Computed values

TlNiNpS3 in P21/m
functional: r2SCAN meta-GGA
abs(m_spin) on Ni (SOC): 1.01 Bohr magnetons
abs(m_spin) on Np (SOC): 3.00 Bohr magnetons

C2H3K2O5P in P21/c, #14, for T = 300 K
functional: r2SCAN+rVV10
frequency at which the normalised accumulated lattice thermal conductivity reaches 50%: 39 1/cm
frequency at which the normalised accumulated lattice thermal conductivity reaches 90%: 137 1/cm

MnFeSi2O6 in C2/c, #15, for T = 600 K
functional: r2SCAN+U
lattice thermal conductivity: 2.7 W/m·K
lattice thermal conductivity κ_l in the absence of isotopic disorder: 2.7 W/m·K
lattice thermal conductivity at a grain size of 100 nm: 2.4 W/m·K
lattice heat diffusivity: 0.86 mm²/s
volumetric specific heat at constant volume: 3.17 MJ/(m³ K)
heat-capacity-weighted anharmonic phonon linewidth as a percentage of frequency: 4.9

BaZrAs2O8 in P-3, #147
functional: r2SCAN meta-GGA
volume per atom: 16 Å³ per atom

Cs2Zn2O3 in C2/m
functional: r2SCAN shifted to the HSE06 gap
index of refraction at 589 nm for light polarized perpendicular to the ab-plane: 1.92
refractive index for 589 nm light polarised parallel to the a-axis: 1.94
refractive index n_b at 589 nm: 1.98

CsCaSbCl6 in P312, #149
functional: MGGAC
energy at which optical absorption first reaches 10 per micrometre: 4.191 eV
R(589 nm): 7.700 %
real part of the complex refractive index at 589 nm: 1.768
absorption index k at 589 nm: 0.000
real part of the complex refractive index at 193 nm: 2.075
absorption index k at 193 nm: 0.655

BaSrSn in Pnma, #62
functional: r2SCAN meta-GGA
average ħω_LO: 14 meV

Ca3Ni2Zn9 in Immm, #71
functional: r2SCAN meta-GGA
plasma frequency: 4.35 eV
square root of the mean-square Fermi velocity: 5.31 ×10⁵ m/s
product of resistivity and mean free path: 14.9 ×10⁻¹⁶ Ω m²
lowest free-carrier plasma energy: 3.65 eV
largest principal value of ω_p: 5.11 eV
resistivity scaling figure of merit ρλ for the best axis: 11.0 ×10⁻¹⁶ Ω m²

ZnO in P63mc, #186, diffusion of the Li_Zn-V_Zn complex, wurtzite, triply negative
functional: HSE06 hybrid DFT
remark: The guest and the vacancy have formal charges of one sign, so they may repel, and be kept together only by the definition
migration barrier within the (0 0 1) plane: 1.09 eV
energy of the highest-lying transition state in which the impurity atom moves: 1.05 eV

Cu(100)/Sr3Sn2O7(100) junction
functional: r2SCAN+rVV10
shortest nearest-neighbor distance across the interface: 2.09 Å
interface dipole (ID): 2.79 eV

CaCu6As4 in I4/mmm
functional: r2SCAN meta-GGA
reflectivity (450 nm): 37 %
reflectivity (550 nm): 39 %
reflectivity (633 nm): 39 %
reflectivity (650 nm): 39 %

Cd4ZnSeTe4 in I-4m2, #119
functional: HISS
calculated direct gap E_g,dir: 1.847 eV